Simulation summary

TM gives MgAlIn2 (space group F222) a unit cell volume (Z = 4) of 339.7 Å³ and a volume per atom of 21.23 Å³.
PBEsol gives Ga3AlN4 (space group Pm) a unit cell volume of 89.09 Å³ and a number of formula units Z of 1.